Computed values

Compound	Space group	Case	Functional	Result
orthorhombic Cr2VGe	Ama2, No. 40	-	DFT-r2SCAN	convex hull distance ΔE_hull 39 meV atom⁻¹; cohesive energy 4.02 eV/atom; Fermi-level density of states 0.52 per eV per atom; bare electronic specific heat coefficient γ 4.92 mJ/(mol K²); theoretical density 7.49 g/cm³
NaCeSn	P63/mmc	-	DFT-r2SCAN	convex hull distance ΔE_hull 0.0 meV atom⁻¹; cohesive energy 3.35 eV/atom; Fermi-level density of states 0.13 per eV per atom; bare electronic specific heat coefficient γ 0.93 mJ/(mol K²); theoretical density 5.26 g/cm³; SOC-corrected formation energy -0.583 eV/atom
NiBi3	-	-	DFT-r2SCAN	volumetric change from elements to compound -8.64 %; Δ_fH 10.00 kJ/mol; reaction energy for formation from competing phases 10.0 kJ/mol
Y4RhIr2	R-3m	-	DFT-r2SCAN	convex hull distance ΔE_hull 0.0 meV atom⁻¹; cohesive energy 6.04 eV/atom; Fermi-level density of states 0.43 per eV per atom; bare electronic specific heat coefficient γ 7.07 mJ/(mol K²); theoretical density 8.92 g/cm³; SOC-corrected formation energy -0.853 eV/atom
ZrTaCo4	F-43m	-	DFT-r2SCAN	convex hull distance ΔE_hull 96 meV atom⁻¹; cohesive energy 5.54 eV/atom; Fermi-level density of states 0.82 per eV per atom; bare electronic specific heat coefficient γ 11.64 mJ/(mol K²); theoretical density 10.52 g/cm³; SOC-corrected formation energy -0.118 eV/atom
tetragonal RuNi2Y3	P4/mmm, No. 123	-	DFT-r2SCAN	convex hull distance ΔE_hull 21 meV atom⁻¹; cohesive energy 5.00 eV/atom; Fermi-level density of states 0.51 per eV per atom; bare electronic specific heat coefficient γ 7.26 mJ/(mol K²); theoretical density 6.97 g/cm³
monoclinic Au5Ni2La5	C2/m, No. 12	-	DFT-r2SCAN	convex hull distance ΔE_hull 43 meV atom⁻¹; cohesive energy 4.56 eV/atom; Fermi-level density of states 0.64 per eV per atom; bare electronic specific heat coefficient γ 18.2 mJ/(mol K²); theoretical density 10.08 g/cm³; SOC-corrected formation energy -0.743 eV/atom
trigonal Cu2Ni2Ca3Sb4	P-3m1, No. 164	-	DFT-r2SCAN	convex hull distance ΔE_hull 68 meV atom⁻¹; cohesive energy 3.66 eV/atom; Fermi-level density of states 0.47 per eV per atom; bare electronic specific heat coefficient γ 12.1 mJ/(mol K²); theoretical density 5.64 g/cm³; SOC-corrected formation energy -0.612 eV/atom
hexagonal CoIr	P-6m2, No. 187	(11-20) surface plane, 5.3 Å thick	PBEsol+DMFT	Sommerfeld coefficient γ 44.64 mJ/(mol K²)
tetragonal Zn2Ni5Si	I4/mmm, No. 139	-	DFT-r2SCAN	convex hull distance ΔE_hull 39 meV atom⁻¹; cohesive energy 4.17 eV/atom; Fermi-level density of states 0.51 per eV per atom; bare electronic specific heat coefficient γ 9.60 mJ/(mol K²); theoretical density 8.52 g/cm³
tetragonal Al4GaP5	I-4m2, No. 119	-	DFT-PBEsol	frequency of the lowest Γ-point optical mode (negative values denote imaginary frequencies) 85.46 cm-1; ⟨ε_∞⟩ 8.771; average linear CTE at 300 K 2.688 ppm/K; heat-capacity-weighted average of the mode Grüneisen parameters at 300 K 0.410; Cp (300 K) 208.9 J/(mol K); standard entropy at 298.15 K 230.1 J/(mol K)
orthorhombic SiSe (silicon monoselenide)	Cmc2_1, No. 36	-	r2SCAN+rVV10, harmonic, at constant volume	molar heat capacity at constant volume at 298 K (harmonic, r²SCAN) 43.0 J/(mol K)
cubic PtEuBa2O6	Fm-3m, No. 225	-	DFT-r2SCAN	convex hull distance ΔE_hull 0.0 meV atom⁻¹; cohesive energy 5.21 eV/atom; Fermi-level density of states 0.65 per eV per atom; bare electronic specific heat coefficient γ 15.2 mJ/(mol K²); theoretical density 7.95 g/cm³; SOC-corrected formation energy -2.340 eV/atom
orthorhombic Al2Ca3Ge2	Immm, No. 71	-	DFT-r2SCAN	convex hull distance ΔE_hull 0.0 meV atom⁻¹; cohesive energy 3.64 eV/atom; Fermi-level density of states 0.25 per eV per atom; bare electronic specific heat coefficient γ 4.06 mJ/(mol K²); theoretical density 3.05 g/cm³
cubic NiPtBa2Se6	Fm-3m, No. 225	-	PBEsol+DMFT	Sommerfeld coefficient γ 20.70 mJ/(mol K²)
La2CuFeO6	R-3	-	r2SCAN+U	C_V at 50 K 36 J/(mol K); C_V at 100 K 92 J/(mol K); C_V at 200 K 169 J/(mol K); C_V at 298 K 204 J/(mol K); C_V at 600 K 236 J/(mol K); C_V at 1000 K 245 J/(mol K)